| Crystal | Symmetry | Method | Result |
|---|---|---|---|
| tetragonal BaGeN2 | #129 | HISS | conventional cell volume 120.5 Å³; number of atoms in the cell 8 |
| cubic VMnFeSi | #216 | r²SCAN | volume of the conventional unit cell (Z = 4) 173.8 Å³; volume per atom 10.86 Å³ |
| trigonal Hf3ZrAs2P2 | #156 | r²SCAN | unit cell volume (8 atoms) 151.2 Å³ |
| orthorhombic Sr2Lu2S5 | #38 | r2SCAN+rVV10 | unit cell volume 884.9 Å³; number of formula units Z 4; volume per atom 24.58 Å³ |